First-principles data

Task: estimate the DFT (LDA) result for orthorhombic Se$_{4}$Si$_{3}$ (Pbam) (remark: doubtful: it relaxed to a cell whose proportions differ from the given one's by over 8%).
Answer: cell volume V 280.0 Å³ and number of atoms in the cell 14

Task: estimate the DFT-PBEsol result for tetragonal CMgMoNi$_{2}$ (P4/mmm).
Answer: cell volume V (Z = 1) 60.21 Å³ and volume per atom 12.04 Å³

Task: estimate the r2SCAN+rVV10 result for trigonal Be$_{2}$F$_{5}$Tl (P321).
Answer: cell volume V (8 atoms) 109.5 Å³

Q: What does DFT-r2SCAN give for orthorhombic NbNi$_{2}$ (Immm)?
A: The cell volume V is 76.98 Å³ and the number of formula units Z is 2.

Q: What does PET-OMat-S (machine-learned potential) give for rock-salt NY?
A: The cell volume V is 117.9 Å³ and the number of atoms in the cell is 8.

Q: What does SevenNet-0 (machine-learned potential) give for monoclinic GePt$_{2}$Si (P2$_{1}$/m)?
A: The cell volume V is 130.2 Å³ and the number of formula units Z is 2.

Q: What does DFT-PBE give for tetragonal MnPt$_{3}$Zn$_{2}$ (P4/mmm)?
A: The cell volume V (6 atoms) is 87.72 Å³.

Task: estimate the PBE+D3(BJ) result for monoclinic SSe$_{3}$SnV (Cm).
Answer: cell volume V 261.3 Å³ and number of atoms in the cell 12

Task: estimate the DFT-r2SCAN result for rhombohedral Al$_{3}$Ga$_{2}$P$_{5}$ (R3m).
Answer: cell volume V (hexagonal axes) 611.7 Å³, number of formula units Z 3 and volume per atom 20.39 Å³

Q: What does DFT-r2SCAN give for tetragonal As$_{2}$Pd$_{7}$Zr (I4/mmm)?
A: The cell volume V (20 atoms) is 330.0 Å³.

Task: estimate the DFT (LDA) result for NiPt (R-3m).
Answer: cell volume V (hexagonal axes, Z = 3) 76.48 Å³

Task: estimate the DFT-PBEsol result for CeRu4Sb12 (Im-3).
Answer: cell volume V 791.5 Å³, number of atoms in the cell 34 and volume per atom 23.28 Å³